Calculated properties

TbY3V4O16 in #21 by r2SCAN meta-GGA → mean atomic volume 13.3 Å³/atom